Computed values

SevenNet-l3i5 (machine-learned potential) run on CuAu-I-type IrMn finished: unit cell volume (Z = 1) = 25.96 Å³
r2SCAN run on Sc6NiZn5 [Cmmm] finished: unit cell volume (24 atoms) = 431.0 Å³